Simulation summary

- MoTi₃ [Amm2]: PET-OMat-S (machine-learned potential) unit cell volume (8 atoms) 133.8 Å³
- AuNi₂Y₃ [P4/mmm]: HSE06 unit cell volume (Z = 1) 123.5 Å³
- Cd2Mg2STe3 [P3m1]: PET-OMAD-S (machine-learned potential) unit cell volume 248.2 Å³, number of formula units Z 1
- BaTiN2 [Cmce]: r2SCAN unit cell volume (Z = 8) 569.6 Å³
- C₁₀H₁₃NO₅ [P1̄]: r²SCAN+rVV10 unit cell volume 501.1 Å³, number of formula units Z 2
- Li4Mn3Ti2O10 [P-1]: r²SCAN+U unit cell volume 191.0 Å³, number of atoms in the cell 19
- Sn₃In₃Ni₂Sr₂ [C2]: PBEsol unit cell volume (Z = 2) 476.3 Å³
- BiSbO₄ [P4̄m2]: r2SCAN unit cell volume 76.73 Å³, number of formula units Z 1